| compound | space group | method | conventional cell volume (18 atoms) [Å³] |
|---|---|---|---|
| RuCo<sub>2</sub>Si<sub>6</sub> | Immm, #71 | r2SCAN | 238.8 |